First-principles data

At the PBEsol+DMFT level, Y3CoGaS7 (space group #173) shows a Sommerfeld coefficient γ of 36.89 mJ/(mol K²). According to DFT-r2SCAN, AlPSSe3 (space group P1) has a wavenumber of the lowest-lying optical phonon at the Brillouin zone centre (negative if imaginary) of 63.98 cm⁻¹, an average linear CTE at room temperature of 11.54 ppm/°C, an overall Grueneisen parameter (T = 300 K) of 0.548, a C_P(T = 300 K) of 132.54 J/(mol K) and an entropy (298.15 K) of 185.94 J/(mol K). At the harmonic phonons in HSE06 (as a correction to r²SCAN's) level, MgAlBO4 (space group #62) shows a vibrational entropy at 298 K (HSE06) of 71.4 J/(mol K), a HSE06 harmonic constant-volume heat capacity C_V at 298 K of 102.9 J/(mol K), an ω_upper/ω_lower of the lowest phonon gap (HSE06, 1 if none) of 1.05, a HSE06 highest zone-center phonon frequency without the non-analytical correction of 1102 cm⁻¹, a frequency of the most unstable phonon mode in HSE06 (negative, or 0 if all modes are stable) of 0 cm⁻¹ and a lowest HSE06 optical phonon frequency at Γ (negative if imaginary) of 134 cm⁻¹. According to r²SCAN+rVV10, amorphous Ge36As20Se25Te19 (remark: a learned potential made the glass) has a vibrational contribution to the entropy at room temperature of 4.91 k_B per atom and a phonon zero-point energy of 26.1 meV/atom. At the DFT-r2SCAN level, Hf6ZnGa (space group #123) shows an energy above the convex hull of 84 meV/atom, a cohesive energy E_c of 5.48 eV per atom, a total DOS at the Fermi energy of 0.86 per eV per atom, a band-structure Sommerfeld coefficient γ_band of 16.16 mJ/(mol K²), a ρ of 12.69 g/cm3 and a formation enthalpy with spin-orbit coupling of -0.161 eV per atom. At the PBEsol+DMFT level, AgNiS2 (space group #194) (+2.25% biaxial strain in (0001), no Poisson relaxation) shows a Sommerfeld coefficient γ of 9.712 mJ/(mol K²). At the DFT-r2SCAN level, rock-salt ZnO shows an entropy of lattice vibrations at 50 K of 2.2 J/(mol K), an entropy of lattice vibrations at 100 K of 11.2 J/(mol K), an entropy of lattice vibrations at 200 K of 31.0 J/(mol K), an entropy of lattice vibrations at 298 K of 46.8 J/(mol K), an entropy of lattice vibrations at 600 K of 78.8 J/(mol K) and an entropy of lattice vibrations at 1000 K of 103.6 J/(mol K). In experiments on ZnO (zincite, P63mc), the standard entropy is 43.64 J/(mol K) (298 K). According to DFT-r2SCAN, MoIr2Zn2 (space group #65) has an energy above the convex hull of 73 meV/atom, a cohesive energy E_c of 4.81 eV per atom, a total DOS at the Fermi energy of 0.44 per eV per atom, a band-structure Sommerfeld coefficient γ_band of 5.15 mJ/(mol K²), a ρ of 13.72 g/cm3 and a formation enthalpy with spin-orbit coupling of -0.239 eV per atom. At the DFT-r2SCAN level, CaAs2O6 (space group #162) shows a wavenumber of the lowest-lying optical phonon at the Brillouin zone centre (negative if imaginary) of 197.8 cm⁻¹, an average linear CTE at room temperature of 6.132 ppm/°C, an overall Grueneisen parameter (T = 300 K) of 0.918, a C_P(T = 300 K) of 154.80 J/(mol K) and an entropy (298.15 K) of 134.46 J/(mol K). At the DFT-r2SCAN level, Co4Ni8Pt (space group C2/m) shows an energy above the convex hull of 34 meV/atom, a cohesive energy E_c of 4.76 eV per atom, a total DOS at the Fermi energy of 0.97 per eV per atom, a band-structure Sommerfeld coefficient γ_band of 29.6 mJ/(mol K²), a ρ of 10.44 g/cm3 and a formation enthalpy with spin-orbit coupling of -0.010 eV per atom. At the PBEsol+DMFT level, orthorhombic TaNi3 shows a Sommerfeld coefficient γ of 6.580 mJ/(mol K²). At the DFT-r2SCAN level, Zr4ZnAlN2 (space group #187) shows an energy above the convex hull of 87 meV/atom, a cohesive energy E_c of 5.81 eV per atom, a total DOS at the Fermi energy of 0.34 per eV per atom, a band-structure Sommerfeld coefficient γ_band of 6.32 mJ/(mol K²) and a ρ of 6.17 g/cm3. According to PBEsol+DMFT, HfNb3N4 (space group #25) has a Sommerfeld coefficient γ of 7.968 mJ/(mol K²). According to DFT-r2SCAN, YNiRhGa2 (space group #129) has an energy above the convex hull of 2 meV/atom, a cohesive energy E_c of 4.74 eV per atom, a total DOS at the Fermi energy of 0.49 per eV per atom, a band-structure Sommerfeld coefficient γ_band of 5.85 mJ/(mol K²) and a ρ of 7.74 g/cm3. According to PBEsol+DMFT, RuSbAs (space group #14) has a Sommerfeld coefficient γ of 4.365 mJ/(mol K²). At the DFT-r2SCAN level, SrCu8P4 (space group #87) shows an energy above the convex hull of 3 meV/atom, a cohesive energy E_c of 3.90 eV per atom, a total DOS at the Fermi energy of 0.28 per eV per atom, a band-structure Sommerfeld coefficient γ_band of 8.6 mJ/(mol K²) and a ρ of 6.19 g/cm3.